Calculated properties

Compound & Space group & System & Functional & Result & experiment \\
\hline
KLiTe & P4/nmm & - & r2SCAN+rVV10, quasi-harmonic to first order, at constant pressure, with the electrons' part, if any & r2SCAN-calculated heat capacity Cp at 300 K 72.9 J/(mol K) & - \\
La1 Si2 Tc1 & #63 & - & a learned potential, quasi-harmonic to first order, at constant pressure, on a structure that the potential relaxed and DFT didn't & C$_{p}$ at 300 K (MLIP) 90.8 J/(mol K) & - \\
Cs2 S4 Si1 Zn1 & #5 & - & PBEsol, quasi-harmonic to first order, at constant pressure & isobaric heat capacity C$_{p}$ at 300 K (PBEsol) 188.8 J/(mol K) & - \\
Cr1 Li2 O3 & #71 & - & r2SCAN+U, harmonic, at constant volume & phonon heat capacity at 298 K in the harmonic approximation (r2SCAN+U) 109.8 J/(mol K) & - \\
F1 H2 Li3 & #36 & - & r2SCAN, harmonic, at constant volume & harmonic heat capacity at 298 K by r2SCAN 90.6 J/(mol K) & - \\
CuMg2SbS4 & R3m & - & a learned potential, harmonic, at constant volume, on a structure that the potential relaxed and DFT didn't & harmonic vibrational heat capacity at T = 298 K using a machine-learning force field (MLFF) 184.0 J/(mol K) & - \\
antifluorite Na$_{2}$O & - & at 7.5 GPa & GGA-PBE & lowest optical phonon frequency at Γ (imaginary shown as negative) 270.5 cm^-1; directionally averaged linear coefficient of thermal expansion (CTE) at 300 K 15.54 ppm/K; thermodynamic Grüneisen parameter γ$_{th}$ at 300 K 1.293; molar heat capacity at constant pressure and 300 K 65.67 J/(mol K); 298.15 K entropy 66.12 J/(mol K) & Na2O (Fm-3m) at ambient pressure: heat capacity 69.1 J/(mol K) (298 K), standard entropy 75.1 J/(mol K) (298 K) \\
Ag2 Au1 In1 & #164 & - & GGA-PBEsol & lowest optical phonon frequency at Γ (imaginary shown as negative) 49.04 cm^-1; directionally averaged linear coefficient of thermal expansion (CTE) at 300 K 21.71 ppm/K; in-plane (⊥ c) coefficient of linear thermal expansion at 300 K 26.40 ppm/K; c-axis coefficient of thermal expansion (CTE) at 300 K 12.34 ppm/K; thermodynamic Grüneisen parameter γ$_{th}$ at 300 K 2.970; molar heat capacity at constant pressure and 300 K 104.44 J/(mol K) & - \\
Cd2 In1 Y1 & #123 & - & r2SCAN, harmonic, at constant volume & harmonic heat capacity at 298 K by r2SCAN 97.6 J/(mol K) & - \\
AlB2-type TaB2 & P6/mmm & - & PET-OMAD-S (machine-learned potential) & 298.15 K entropy 48.45 J/(mol K) & standard entropy 46 J/(mol K) (hexagonal, 298 K) \\
B8 Be1 Lu2 Ni1 & #38 & - & PET-OMat, quasi-harmonic to first order, at constant pressure, on a structure that the potential relaxed and DFT didn't & C$_{p}$ at 300 K (MLIP) 199 J/(mol K) & - \\
Ge1 Ho1 Pd5 & #123 & - & PBEsol, quasi-harmonic to first order, at constant pressure, with the electrons' part, if any & isobaric heat capacity C$_{p}$ at 300 K (PBEsol) 172.9 J/(mol K) & - \\
rhombohedral GeTe & - & at 3 GPa & PET-OMAD-S (machine-learned potential) & lowest optical phonon frequency at Γ (imaginary shown as negative) 38.84 cm^-1; directionally averaged linear coefficient of thermal expansion (CTE) at 300 K 12.55 ppm/K; in-plane (⊥ c) coefficient of linear thermal expansion at 300 K 23.05 ppm/K; c-axis coefficient of thermal expansion (CTE) at 300 K -8.466 ppm/K; thermodynamic Grüneisen parameter γ$_{th}$ at 300 K 1.198; molar heat capacity at constant pressure and 300 K 49.30 J/(mol K) & GeTe (R3m) at ambient pressure: linear thermal expansion coefficient 23 10⁻⁶/K (298 K), heat capacity 49.8 J/(mol K) (298 K) \\
FeB-type TiSi & #62 & - & GGA-PBEsol & lowest optical phonon frequency at Γ (imaginary shown as negative) 170.7 cm^-1; directionally averaged linear coefficient of thermal expansion (CTE) at 300 K 7.658 ppm/K; thermodynamic Grüneisen parameter γ$_{th}$ at 300 K 1.474; molar heat capacity at constant pressure and 300 K 42.70 J/(mol K); 298.15 K entropy 39.76 J/(mol K) & linear thermal expansion coefficient 8.82 10⁻⁶/K (orthorhombic), heat capacity 45.4 J/(mol K) (298 K), standard entropy 49 J/(mol K) (orthorhombic, 298 K) \\
Co2Ge3Se3 & R-3 & element: Ge & r2SCAN+rVV10, harmonic, at constant volume & harmonic heat capacity at 298 K by r2SCAN 183.2 J/(mol K) & - \\
B2 Nb1 Ni1 & #62 & - & PBEsol, quasi-harmonic to first order, at constant pressure, with the electrons' part, if any & isobaric heat capacity C$_{p}$ at 300 K (PBEsol) 74.0 J/(mol K) & - \\